{"compound": "InMnTlBr6", "space_group": "P-31c, no. 163", "method": "r2SCAN+U+rVV10", "sizes of spin moments (with spin-orbit coupling, Mn) [μB]": 4.56}
{"compound": "Co9VTa2", "space_group": "P4/mmm, no. 123", "method": "DFT-r2SCAN", "sizes of spin moments (with spin-orbit coupling, Ta) [μB]": 0.27, "sizes of spin moments (with spin-orbit coupling, V) [μB]": 1.11, "net spin moment (with spin-orbit coupling) [μB per formula unit]": 5.65}
{"compound": "NpCs2S2Cl2", "space_group": "I4/mmm, no. 139", "method": "r2SCAN+rVV10", "sizes of spin moments (with spin-orbit coupling, Np) [μB]": 2.73}
{"compound": "Cr5W", "space_group": "Cmmm, no. 65", "method": "DFT-r2SCAN", "sizes of spin moments (with spin-orbit coupling, W) [μB]": 0.73, "net spin moment (with spin-orbit coupling) [μB per formula unit]": 0.17}
{"compound": "NpSr3Na2O6", "space_group": "C2/m, no. 12", "method": "r2SCAN+U", "sizes of spin moments (with spin-orbit coupling, Np) [μB]": 2.51, "net spin moment (with spin-orbit coupling) [μB per formula unit]": 2.87}
{"compound": "TiMgTlBr6", "space_group": "Cc, no. 9", "method": "r2SCAN+U+rVV10", "sizes of spin moments (with spin-orbit coupling, Ti) [μB]": 0.89, "net spin moment (with spin-orbit coupling) [μB per formula unit]": 1.00}
{"compound": "Pt2MnNb", "space_group": "P4/mmm, no. 123", "method": "DFT-r2SCAN", "sizes of spin moments (with spin-orbit coupling, Nb) [μB]": 0.94, "sizes of spin moments (with spin-orbit coupling, Mn) [μB]": 3.32, "net spin moment (with spin-orbit coupling) [μB per formula unit]": 1.98}
{"compound": "Y3Ir2Pd", "space_group": "P4/mmm", "method": "DFT-r2SCAN", "sizes of spin moments (with spin-orbit coupling, Ir) [μB]": 0.22}
{"compound": "K3Ac2NpSe6", "space_group": "C2/m", "method": "r2SCAN+rVV10", "sizes of spin moments (with spin-orbit coupling, Np) [μB]": 3.62}
{"compound": "FeCeI6", "space_group": "P-31m, no. 162", "method": "r2SCAN+U+rVV10", "sizes of spin moments (with spin-orbit coupling, Fe) [μB]": 3.65}
{"compound": "Zn3Co8Hf", "space_group": "P3m1, no. 156", "method": "DFT-r2SCAN", "sizes of spin moments (with spin-orbit coupling, Hf) [μB]": 0.32, "net spin moment (with spin-orbit coupling) [μB per formula unit]": 12.30}
{"compound": "UHg2Rb2I6", "space_group": "C2/m, no. 12", "method": "r2SCAN+rVV10", "sizes of spin moments (with spin-orbit coupling, U) [μB]": 1.95}
{"compound": "PaHTe", "space_group": "P-6m2, no. 187", "method": "DFT-r2SCAN", "sizes of spin moments (with spin-orbit coupling, Pa) [μB]": 0.98}
{"compound": "PuCaCl6", "space_group": "R-3, no. 148", "method": "r2SCAN+rVV10", "sizes of spin moments (with spin-orbit coupling, Pu) [μB]": 3.67, "net spin moment (with spin-orbit coupling) [μB per formula unit]": 3.84}
{"compound": "Np3MnNa4N8", "space_group": "P-1, no. 2", "method": "DFT-r2SCAN", "sizes of spin moments (with spin-orbit coupling, Mn) [μB]": 3.34, "net spin moment (with spin-orbit coupling) [μB per formula unit]": 5.84}
{"compound": "CmAsS", "space_group": "P21/m", "method": "DFT-r2SCAN", "sizes of spin moments (with spin-orbit coupling, Cm) [μB]": 6.55}
{"compound": "PtRhFe2", "space_group": "I4/mmm, no. 139", "method": "DFT-r2SCAN", "sizes of spin moments (with spin-orbit coupling, Fe) [μB]": 3.33}
{"compound": "PaCuKS3", "space_group": "Cmcm, no. 63", "method": "DFT-r2SCAN", "sizes of spin moments (with spin-orbit coupling, Pa) [μB]": 0.84}
{"compound": "PtNi2", "space_group": "Immm, no. 71", "method": "DFT-r2SCAN", "sizes of spin moments (with spin-orbit coupling, Ni) [μB]": 0.88, "sizes of spin moments (with spin-orbit coupling, Pt) [μB]": 0.38, "net spin moment (with spin-orbit coupling) [μB per formula unit]": 1.99}
{"compound": "Li2AcPuO6", "space_group": "R-3", "method": "DFT-r2SCAN", "sizes of spin moments (with spin-orbit coupling, Pu) [μB]": 1.08}
{"compound": "HfNbCr", "space_group": "Imma", "method": "DFT-r2SCAN", "sizes of spin moments (with spin-orbit coupling, Cr) [μB]": 2.40}
{"compound": "CeCm(PO4)2", "space_group": "I-4m2, no. 119", "method": "r2SCAN+U", "sizes of spin moments (with spin-orbit coupling, Ce) [μB]": 0.94, "sizes of spin moments (with spin-orbit coupling, Cm) [μB]": 6.33, "net spin moment (with spin-orbit coupling) [μB per formula unit]": 5.84}
{"compound": "double perovskite CrSr2SbO6", "space_group": "I4/m, no. 87", "method": "r2SCAN+U", "sizes of spin moments (with spin-orbit coupling, Cr) [μB]": 2.43}
{"compound": "Ce2LiI6", "space_group": "P-1, no. 2", "method": "r2SCAN+rVV10", "sizes of spin moments (with spin-orbit coupling, Ce) [μB]": 1.29, "net spin moment (with spin-orbit coupling) [μB per formula unit]": 2.98}
{"compound": "Pt8NiLa3", "space_group": "Cm, no. 8", "method": "DFT-r2SCAN", "sizes of spin moments (with spin-orbit coupling, Ni) [μB]": 0.89}
{"compound": "UFeKSe3", "space_group": "Cmcm, no. 63", "method": "r2SCAN+rVV10", "sizes of spin moments (with spin-orbit coupling, Fe) [μB]": 3.05, "sizes of spin moments (with spin-orbit coupling, U) [μB]": 2.03, "net spin moment (with spin-orbit coupling) [μB per formula unit]": 1.10}
{"compound": "Sr4TiOsO8", "space_group": "Cmmm", "method": "DFT-r2SCAN", "sizes of spin moments (with spin-orbit coupling, Os) [μB]": 0.87, "net spin moment (with spin-orbit coupling) [μB per formula unit]": 1.87}
{"compound": "NpHgTl2Br8", "space_group": "P2/m, no. 10", "method": "r2SCAN+U", "sizes of spin moments (with spin-orbit coupling, Np) [μB]": 2.84, "net spin moment (with spin-orbit coupling) [μB per formula unit]": 2.88}
{"compound": "Y2NpO6", "space_group": "P42/mnm", "method": "r2SCAN+U", "sizes of spin moments (with spin-orbit coupling, Np) [μB]": 0.98}
{"compound": "Au3AgHf2", "space_group": "P4mm, no. 99", "method": "DFT-r2SCAN", "sizes of spin moments (with spin-orbit coupling, Hf) [μB]": 0.14}
{"compound": "Cs2HgZn3F12", "space_group": "C2/m", "method": "DFT-r2SCAN", "sizes of spin moments (with spin-orbit coupling, Hg) [μB]": 0.31}
{"compound": "BiMg2CrO6", "space_group": "Cmcm", "method": "r2SCAN+U", "sizes of spin moments (with spin-orbit coupling, Cr) [μB]": 0.77, "net spin moment (with spin-orbit coupling) [μB per formula unit]": 1.00}